crystal & space group & theory & relative permittivity ε$_r$ (electronic contribution, averaged over directions) & direction-averaged n(0) & Δn (n$_e$ − n$_o$) \\
\hline
RbScO$_2$ & P6$_3$/mmc, hexagonal & AM05 & 4.091 & 2.023 & -0.128 \\